Computed values

SrCuIn2Sn (I4mm, No. 107) was studied in DFT (LDA), where its unit-cell volume equals 235.2 Å³ and its number of atoms in the cell equals 10. Within DFT-r2SCAN, Ca2Pt4CuSb3 (P-4m2, No. 115) is found to have a unit-cell volume (10 atoms) of 212.3 Å³ and a volume per atom of 21.23 Å³. Within DFT-HSE06, Nb4Cr (R-3m, No. 166) is found to have a unit-cell volume (hexagonal axes, Z = 3) of 248.0 Å³ and a volume per atom of 16.53 Å³. Within DFT-HSE06, Mg2HgZnS4 (I-42m) is found to have a unit-cell volume (16 atoms) of 362.6 Å³. Within DFT-PBE, rock-salt LaSe (Fm-3m) is found to have a unit-cell volume of 227.4 Å³ and a number of formula units Z of 4. KP2 (Fd-3m, No. 227) was studied in SevenNet-0 (machine-learned potential), where its unit-cell volume (Z = 8) equals 459.3 Å³. Within DFT-PBEsol, KY2CuS4 (Cmcm, No. 63) is found to have a unit-cell volume (32 atoms) of 702.2 Å³. CoSn4 (Ccce, No. 68) was studied in AM05, where its unit-cell volume (20 atoms) equals 430.4 Å³.